First-principles data

Ba2LaRuO6 (R-3); r2SCAN; unit cell volume (hexagonal axes, 30 atoms): 470.4 Å³
Nb2GaP (R-3m); OFR2; unit cell volume (hexagonal axes): 201.8 Å³; number of atoms in the cell: 12